According to HSE, RbCeGeS4 (P21/m) has a theoretical bandgap energy of 3.19 eV.